Simulation summary

Q: What does DFT (PBEsol) give for the (103) surface of Ti5In4Al (P4/mmm)?
A: The specific surface energy is 1.59 J m-2.

Task: estimate the DFT (r2SCAN) result for a (101)-oriented surface of yttrium palladium borocarbide (YPd₂B₂C) (I4/mmm) (outermost layer a half layer of Y, subsurface Pd).
Answer: specific surface energy 1.64 J m-2